Simulation summary

| compound | space group | method | remark | result |
|---|---|---|---|---|
| SnTe | P63/mmc | MACE-MPA-0 (machine-learned potential) | - | unit cell volume (4 atoms) 132.6 Å³ |
| tetragonal Fe2Ni9Pb | P4/mmm | DFT-PBEsol | - | unit cell volume 137.7 Å³; number of formula units Z 1; volume per atom 11.48 Å³ |
| tetragonal Pd5TlSb | P4/mmm | BEEF-vdW | - | unit cell volume 130.2 Å³; number of formula units Z 1; volume per atom 18.60 Å³ |
| Zr2Te5S | Pm | r²SCAN+D3(BJ) | - | unit cell volume 226.2 Å³; number of atoms in the cell 8 |
| rhombohedral Sr3Cr2Re2O12 | R3m | DFT (r2SCAN) | - | unit cell volume (hexagonal axes) 689.1 Å³; number of atoms in the cell 57 |
| tetragonal Cr3Rh4 | I4/mmm | DFT (r2SCAN) | - | unit cell volume 179.4 Å³; number of formula units Z 2 |
| TbNbRu2 | Fm-3m | DFT (r2SCAN) | - | unit cell volume 278.2 Å³; number of atoms in the cell 16 |
| orthorhombic TaMoRhPt | Pmmm | DFT-PBEsol | - | unit cell volume 60.24 Å³; number of atoms in the cell 4; volume per atom 15.06 Å³ |
| tetragonal AsSbOS2 | P4/nmm | r²SCAN+D3(BJ) | - | unit cell volume 186.4 Å³; number of atoms in the cell 10 |
| LiYTe2 | P-3m1 | DFT (r2SCAN) | - | unit cell volume (Z = 4) 464.2 Å³ |
| Mg2ZnBi2 | P3m1 | DFT (r2SCAN) | - | unit cell volume (5 atoms) 132.6 Å³ |
| tetragonal Mg3PtPd2 | P4/mmm | r²SCAN+rVV10 | - | unit cell volume (6 atoms) 92.45 Å³ |
| monoclinic KSb3S6 | C2/c | DFT (r2SCAN) | - | unit cell volume (Z = 4) 1127 Å³; volume per atom 28.18 Å³ |
| Sn2AsTe | R-3m | DFT-PBEsol | - | unit cell volume (hexagonal axes) 321.4 Å³; number of formula units Z 3; volume per atom 26.78 Å³ |
| tetragonal SrCaCd2O4 | P4/mmm | MACE-MPA-0 (machine-learned potential) | - | unit cell volume (8 atoms) 123.5 Å³; volume per atom 15.43 Å³ |
| InBNP | P-6m2 | PBE+D3 | - | unit cell volume 72.39 Å³; number of atoms in the cell 4 |
| cubic perovskite RbNbO3 | - | r²SCANh | - | unit cell volume 65.30 Å³; number of atoms in the cell 5; volume per atom 13.06 Å³ |
| monoclinic La6O8(O2) | C2/m | DFT (r2SCAN) | - | unit cell volume 522.2 Å³; number of atoms in the cell 32 |
| monoclinic KLiCdO2 | C2/m | SevenNet-0 (machine-learned potential) | - | unit cell volume (Z = 4) 323.0 Å³; volume per atom 16.15 Å³ |
| orthorhombic LuCrO3 | Pnma | DFT-PBE | not the ground state | unit cell volume (20 atoms) 217.5 Å³; volume per atom 10.88 Å³ |
| tetragonal B2NP | I-42d | WC | - | unit cell volume (16 atoms) 136.1 Å³; volume per atom 8.509 Å³ |
| trigonal Ti6Mo9CuZnGe4C12 | P3 | DFT (r2SCAN) | - | unit cell volume 391.7 Å³; number of atoms in the cell 33 |
| monoclinic Os4ZnAl6Si | P2 | DFT (r2SCAN) | - | unit cell volume 163.6 Å³; number of formula units Z 1; volume per atom 13.63 Å³ |
| cubic LuPd3 | Pm-3m | PET-MAD-S 1.6 (machine-learned potential) | - | unit cell volume 66.52 Å³; number of formula units Z 1 |
| monoclinic AlB3N3As | Cm | PET-OMat-S (machine-learned potential) | - | unit cell volume 170.4 Å³; number of formula units Z 2; volume per atom 10.65 Å³ |
| rhombohedral SrPdF6 | R-3m | DFT (r2SCAN) | - | unit cell volume (hexagonal axes) 313.9 Å³; number of atoms in the cell 24 |
| NiMgZn2 | P4/mmm | DFT-PBE | - | unit cell volume 58.52 Å³; number of formula units Z 1 |
| tetragonal ZrGa2Al3 | P-4m2 | DFT (r2SCAN) | - | unit cell volume (Z = 1) 108.1 Å³ |
| rock-salt SnSb | Fm-3m | DFT-PBEsol | - | unit cell volume (8 atoms) 225.5 Å³ |
| rhombohedral BiScO3 | R3c | DFT (LDA) | - | unit cell volume (hexagonal axes) 396.4 Å³; number of atoms in the cell 30 |
| W | Pm-3n | DFT (r2SCAN) | - | unit cell volume (8 atoms) 129.1 Å³ |
| monoclinic Sr2CdTeO6 | P21/c | r²SCAN+rVV10 | - | unit cell volume 272.4 Å³; number of formula units Z 2; volume per atom 13.62 Å³ |